Task: estimate the r2SCAN meta-GGA result for RuBi2LaO8 in Cmmm.
Answer: net spin moment 0.00 μB/atom

Task: estimate the r2SCAN meta-GGA result for InCo2Sc2 in Cmmm.
Answer: net spin moment 0.36 μB/atom